* GaPO3S [P1], at 300 K: r2SCAN cubic forces at classical thermal displacements percent of harmonic 14